Calculated properties

[r2SCAN] ordered Mg0.2Cd0.8S (I-4): r2SCAN high-frequency relative permittivity = 5.04